| crystal | space group | lab value | theory | birefringence (extraordinary less ordinary index) |
|---|---|---|---|---|
| GeO₂ | I4₁/amd, tetragonal | GeO2 (hexagonal, P3121): size of the birefringence 0.04 | DFT (PBEsol) | 0.014 |